{"compound": "CaLaO2(O2)", "space_group": "Cm", "method": "r²SCAN", "isochoric heat capacity (50 K) [J/(mol K)]": 25.8, "isochoric heat capacity (100 K) [J/(mol K)]": 66.0, "isochoric heat capacity (200 K) [J/(mol K)]": 109.2, "isochoric heat capacity (298 K) [J/(mol K)]": 125.4, "isochoric heat capacity (600 K) [J/(mol K)]": 141.6, "isochoric heat capacity (1000 K) [J/(mol K)]": 146.4}
{"compound": "ordered CaSe0.75S0.25", "space_group": "P2/c", "method": "r²SCAN+rVV10", "isochoric heat capacity (50 K) [J/(mol K)]": 12.6, "isochoric heat capacity (100 K) [J/(mol K)]": 31.6, "isochoric heat capacity (200 K) [J/(mol K)]": 44.0, "isochoric heat capacity (298 K) [J/(mol K)]": 47.0, "isochoric heat capacity (600 K) [J/(mol K)]": 49.2, "isochoric heat capacity (1000 K) [J/(mol K)]": 49.6}
{"compound": "K2NaAlP2", "space_group": "Ibam", "method": "r²SCAN+rVV10", "isochoric heat capacity (50 K) [J/(mol K)]": 37.8, "isochoric heat capacity (100 K) [J/(mol K)]": 85.8, "isochoric heat capacity (200 K) [J/(mol K)]": 125.4, "isochoric heat capacity (298 K) [J/(mol K)]": 137.4, "isochoric heat capacity (600 K) [J/(mol K)]": 146.4, "isochoric heat capacity (1000 K) [J/(mol K)]": 148.2}
{"compound": "NaLa2(CO3)3F", "space_group": "P-6m2", "method": "r²SCAN", "isochoric heat capacity (50 K) [J/(mol K)]": 51, "isochoric heat capacity (100 K) [J/(mol K)]": 141, "isochoric heat capacity (200 K) [J/(mol K)]": 222, "isochoric heat capacity (298 K) [J/(mol K)]": 264, "isochoric heat capacity (600 K) [J/(mol K)]": 336, "isochoric heat capacity (1000 K) [J/(mol K)]": 371}
{"compound": "Na3Sc(BO3)2", "space_group": "P2_1/c", "method": "r²SCAN", "isochoric heat capacity (50 K) [J/(mol K)]": 35, "isochoric heat capacity (100 K) [J/(mol K)]": 101, "isochoric heat capacity (200 K) [J/(mol K)]": 173, "isochoric heat capacity (298 K) [J/(mol K)]": 209, "isochoric heat capacity (600 K) [J/(mol K)]": 262, "isochoric heat capacity (1000 K) [J/(mol K)]": 283}
{"compound": "half-Heusler HfNiSi", "method": "r²SCAN", "isochoric heat capacity (50 K) [J/(mol K)]": 12.6, "isochoric heat capacity (100 K) [J/(mol K)]": 35.1, "isochoric heat capacity (200 K) [J/(mol K)]": 59.1, "isochoric heat capacity (298 K) [J/(mol K)]": 66.9, "isochoric heat capacity (600 K) [J/(mol K)]": 72.9, "isochoric heat capacity (1000 K) [J/(mol K)]": 74.1}
{"compound": "Ni3Sn4", "space_group": "R-3m", "method": "r²SCAN", "isochoric heat capacity (50 K) [J/(mol K)]": 58.8, "isochoric heat capacity (100 K) [J/(mol K)]": 121.8, "isochoric heat capacity (200 K) [J/(mol K)]": 158.2, "isochoric heat capacity (298 K) [J/(mol K)]": 166.6, "isochoric heat capacity (600 K) [J/(mol K)]": 172.9, "isochoric heat capacity (1000 K) [J/(mol K)]": 173.6, "observed": "Ni3Sn4 (C2/m): heat capacity = 177 J/(mol K) (298 K)"}
{"compound": "CaGa2S4", "space_group": "Cccm", "method": "r²SCAN", "isochoric heat capacity (50 K) [J/(mol K)]": 39.9, "isochoric heat capacity (100 K) [J/(mol K)]": 90.3, "isochoric heat capacity (200 K) [J/(mol K)]": 140.0, "isochoric heat capacity (298 K) [J/(mol K)]": 156.8, "isochoric heat capacity (600 K) [J/(mol K)]": 170.1, "isochoric heat capacity (1000 K) [J/(mol K)]": 172.9}
{"compound": "thallium(I) perchlorate (TlClO4)", "space_group": "Pnma", "method": "r²SCAN", "isochoric heat capacity (50 K) [J/(mol K)]": 54.0, "isochoric heat capacity (100 K) [J/(mol K)]": 69.6, "isochoric heat capacity (200 K) [J/(mol K)]": 87.6, "isochoric heat capacity (298 K) [J/(mol K)]": 103.8, "isochoric heat capacity (600 K) [J/(mol K)]": 130.8, "isochoric heat capacity (1000 K) [J/(mol K)]": 141.6}
{"compound": "BiZn2SbO6", "space_group": "R3", "method": "r²SCAN", "isochoric heat capacity (50 K) [J/(mol K)]": 46, "isochoric heat capacity (100 K) [J/(mol K)]": 96, "isochoric heat capacity (200 K) [J/(mol K)]": 163, "isochoric heat capacity (298 K) [J/(mol K)]": 199, "isochoric heat capacity (600 K) [J/(mol K)]": 234, "isochoric heat capacity (1000 K) [J/(mol K)]": 244}
{"compound": "Bi2FePd3O8", "space_group": "P-1", "method": "r²SCAN+U", "isochoric heat capacity (50 K) [J/(mol K)]": 56, "isochoric heat capacity (100 K) [J/(mol K)]": 123, "isochoric heat capacity (200 K) [J/(mol K)]": 225, "isochoric heat capacity (298 K) [J/(mol K)]": 279, "isochoric heat capacity (600 K) [J/(mol K)]": 328, "isochoric heat capacity (1000 K) [J/(mol K)]": 342}
{"compound": "SrCu2GeS4", "space_group": "P3_221", "method": "r²SCAN", "isochoric heat capacity (50 K) [J/(mol K)]": 58.4, "isochoric heat capacity (100 K) [J/(mol K)]": 115.2, "isochoric heat capacity (200 K) [J/(mol K)]": 165.6, "isochoric heat capacity (298 K) [J/(mol K)]": 182.4, "isochoric heat capacity (600 K) [J/(mol K)]": 195.2, "isochoric heat capacity (1000 K) [J/(mol K)]": 197.6}
{"compound": "GaCr3HfSe8", "space_group": "R3m", "method": "r²SCAN", "isochoric heat capacity (50 K) [J/(mol K)]": 90, "isochoric heat capacity (100 K) [J/(mol K)]": 203, "isochoric heat capacity (200 K) [J/(mol K)]": 283, "isochoric heat capacity (298 K) [J/(mol K)]": 304, "isochoric heat capacity (600 K) [J/(mol K)]": 320, "isochoric heat capacity (1000 K) [J/(mol K)]": 322}
{"compound": "NiB2S4O16", "space_group": "C2/c", "method": "r²SCAN+U", "isochoric heat capacity (50 K) [J/(mol K)]": 55, "isochoric heat capacity (100 K) [J/(mol K)]": 129, "isochoric heat capacity (200 K) [J/(mol K)]": 244, "isochoric heat capacity (298 K) [J/(mol K)]": 329, "isochoric heat capacity (600 K) [J/(mol K)]": 469, "isochoric heat capacity (1000 K) [J/(mol K)]": 529}
{"compound": "C11b Ti2Pd", "method": "r²SCAN", "isochoric heat capacity (50 K) [J/(mol K)]": 18.3, "isochoric heat capacity (100 K) [J/(mol K)]": 43.2, "isochoric heat capacity (200 K) [J/(mol K)]": 63.6, "isochoric heat capacity (298 K) [J/(mol K)]": 69.3, "isochoric heat capacity (600 K) [J/(mol K)]": 73.5, "isochoric heat capacity (1000 K) [J/(mol K)]": 74.4}
{"compound": "SrFe2(P2O7)2", "space_group": "P-1", "method": "r²SCAN+U", "isochoric heat capacity (50 K) [J/(mol K)]": 50, "isochoric heat capacity (100 K) [J/(mol K)]": 136, "isochoric heat capacity (200 K) [J/(mol K)]": 262, "isochoric heat capacity (298 K) [J/(mol K)]": 338, "isochoric heat capacity (600 K) [J/(mol K)]": 449, "isochoric heat capacity (1000 K) [J/(mol K)]": 494}
{"compound": "Sr4SbPO", "space_group": "I4mm", "method": "r²SCAN+rVV10", "isochoric heat capacity (50 K) [J/(mol K)]": 69.3, "isochoric heat capacity (100 K) [J/(mol K)]": 121.1, "isochoric heat capacity (200 K) [J/(mol K)]": 154.7, "isochoric heat capacity (298 K) [J/(mol K)]": 164.5, "isochoric heat capacity (600 K) [J/(mol K)]": 172.2, "isochoric heat capacity (1000 K) [J/(mol K)]": 173.6}
{"compound": "CsCdAuS2", "space_group": "Cmme", "method": "r²SCAN+rVV10", "isochoric heat capacity (50 K) [J/(mol K)]": 62.5, "isochoric heat capacity (100 K) [J/(mol K)]": 88.5, "isochoric heat capacity (200 K) [J/(mol K)]": 111.0, "isochoric heat capacity (298 K) [J/(mol K)]": 118.0, "isochoric heat capacity (600 K) [J/(mol K)]": 123.0, "isochoric heat capacity (1000 K) [J/(mol K)]": 124.0}
{"compound": "CuZnPtO4", "space_group": "Imma", "method": "r²SCAN", "isochoric heat capacity (50 K) [J/(mol K)]": 19.6, "isochoric heat capacity (100 K) [J/(mol K)]": 53.2, "isochoric heat capacity (200 K) [J/(mol K)]": 103.6, "isochoric heat capacity (298 K) [J/(mol K)]": 132.3, "isochoric heat capacity (600 K) [J/(mol K)]": 161.7, "isochoric heat capacity (1000 K) [J/(mol K)]": 169.4}
{"compound": "Hf3GaC", "space_group": "Cmcm", "method": "r²SCAN", "isochoric heat capacity (50 K) [J/(mol K)]": 34.5, "isochoric heat capacity (100 K) [J/(mol K)]": 73.0, "isochoric heat capacity (200 K) [J/(mol K)]": 99.0, "isochoric heat capacity (298 K) [J/(mol K)]": 110.0, "isochoric heat capacity (600 K) [J/(mol K)]": 120.5, "isochoric heat capacity (1000 K) [J/(mol K)]": 123.0}
{"compound": "CaAu2", "space_group": "Imma", "method": "r²SCAN", "isochoric heat capacity (50 K) [J/(mol K)]": 40.8, "isochoric heat capacity (100 K) [J/(mol K)]": 61.8, "isochoric heat capacity (200 K) [J/(mol K)]": 71.1, "isochoric heat capacity (298 K) [J/(mol K)]": 73.2, "isochoric heat capacity (600 K) [J/(mol K)]": 74.4, "isochoric heat capacity (1000 K) [J/(mol K)]": 74.7}
{"compound": "Na2MgPb", "space_group": "P63/mmc", "method": "r²SCAN", "isochoric heat capacity (50 K) [J/(mol K)]": 43.6, "isochoric heat capacity (100 K) [J/(mol K)]": 75.2, "isochoric heat capacity (200 K) [J/(mol K)]": 92.0, "isochoric heat capacity (298 K) [J/(mol K)]": 96.0, "isochoric heat capacity (600 K) [J/(mol K)]": 98.8, "isochoric heat capacity (1000 K) [J/(mol K)]": 99.6}
{"compound": "Ba3OS2", "space_group": "P-3m1", "method": "r²SCAN+rVV10", "isochoric heat capacity (50 K) [J/(mol K)]": 59.4, "isochoric heat capacity (100 K) [J/(mol K)]": 106.8, "isochoric heat capacity (200 K) [J/(mol K)]": 135.6, "isochoric heat capacity (298 K) [J/(mol K)]": 142.8, "isochoric heat capacity (600 K) [J/(mol K)]": 148.2, "isochoric heat capacity (1000 K) [J/(mol K)]": 148.8}
{"compound": "potassium oxalate (K2C2O4)", "space_group": "Pbam", "method": "r²SCAN", "isochoric heat capacity (50 K) [J/(mol K)]": 41.6, "isochoric heat capacity (100 K) [J/(mol K)]": 83.2, "isochoric heat capacity (200 K) [J/(mol K)]": 116.8, "isochoric heat capacity (298 K) [J/(mol K)]": 135.2, "isochoric heat capacity (600 K) [J/(mol K)]": 168.0, "isochoric heat capacity (1000 K) [J/(mol K)]": 184.8}
{"compound": "ZrCu2Zn", "space_group": "Fm-3m", "method": "r²SCAN", "isochoric heat capacity (50 K) [J/(mol K)]": 32.4, "isochoric heat capacity (100 K) [J/(mol K)]": 68.4, "isochoric heat capacity (200 K) [J/(mol K)]": 90.0, "isochoric heat capacity (298 K) [J/(mol K)]": 95.2, "isochoric heat capacity (600 K) [J/(mol K)]": 98.8, "isochoric heat capacity (1000 K) [J/(mol K)]": 99.2}
{"compound": "C4H6ClLiN2", "space_group": "Pca21", "method": "r²SCAN+rVV10", "isochoric heat capacity (50 K) [J/(mol K)]": 62, "isochoric heat capacity (100 K) [J/(mol K)]": 105, "isochoric heat capacity (200 K) [J/(mol K)]": 148, "isochoric heat capacity (298 K) [J/(mol K)]": 175, "isochoric heat capacity (600 K) [J/(mol K)]": 232, "isochoric heat capacity (1000 K) [J/(mol K)]": 277}
{"compound": "C18H16MnN5O4", "space_group": "P-1", "method": "r²SCAN+rVV10", "isochoric heat capacity (50 K) [J/(mol K)]": 75, "isochoric heat capacity (100 K) [J/(mol K)]": 163, "isochoric heat capacity (200 K) [J/(mol K)]": 290, "isochoric heat capacity (298 K) [J/(mol K)]": 405, "isochoric heat capacity (600 K) [J/(mol K)]": 686, "isochoric heat capacity (1000 K) [J/(mol K)]": 867}
{"compound": "Cu6GeWS8", "space_group": "P63mc", "method": "r²SCAN", "isochoric heat capacity (50 K) [J/(mol K)]": 98, "isochoric heat capacity (100 K) [J/(mol K)]": 210, "isochoric heat capacity (200 K) [J/(mol K)]": 322, "isochoric heat capacity (298 K) [J/(mol K)]": 358, "isochoric heat capacity (600 K) [J/(mol K)]": 389, "isochoric heat capacity (1000 K) [J/(mol K)]": 395}
{"compound": "MgTiIrGa", "space_group": "F-43m", "method": "r²SCAN", "isochoric heat capacity (50 K) [J/(mol K)]": 28.8, "isochoric heat capacity (100 K) [J/(mol K)]": 56.8, "isochoric heat capacity (200 K) [J/(mol K)]": 83.2, "isochoric heat capacity (298 K) [J/(mol K)]": 91.6, "isochoric heat capacity (600 K) [J/(mol K)]": 97.6, "isochoric heat capacity (1000 K) [J/(mol K)]": 98.8}
{"compound": "Co6GaAl5", "space_group": "Cmmm", "method": "r²SCAN", "isochoric heat capacity (50 K) [J/(mol K)]": 23, "isochoric heat capacity (100 K) [J/(mol K)]": 109, "isochoric heat capacity (200 K) [J/(mol K)]": 220, "isochoric heat capacity (298 K) [J/(mol K)]": 259, "isochoric heat capacity (600 K) [J/(mol K)]": 288, "isochoric heat capacity (1000 K) [J/(mol K)]": 295}
{"compound": "ZnFe(PO4)2", "space_group": "P2_1/m", "method": "r²SCAN+U", "isochoric heat capacity (50 K) [J/(mol K)]": 29, "isochoric heat capacity (100 K) [J/(mol K)]": 83, "isochoric heat capacity (200 K) [J/(mol K)]": 158, "isochoric heat capacity (298 K) [J/(mol K)]": 204, "isochoric heat capacity (600 K) [J/(mol K)]": 264, "isochoric heat capacity (1000 K) [J/(mol K)]": 284}
{"compound": "ullmannite-type PdSbSe", "method": "r²SCAN", "isochoric heat capacity (50 K) [J/(mol K)]": 27.3, "isochoric heat capacity (100 K) [J/(mol K)]": 54.3, "isochoric heat capacity (200 K) [J/(mol K)]": 68.7, "isochoric heat capacity (298 K) [J/(mol K)]": 72.0, "isochoric heat capacity (600 K) [J/(mol K)]": 74.1, "isochoric heat capacity (1000 K) [J/(mol K)]": 74.7}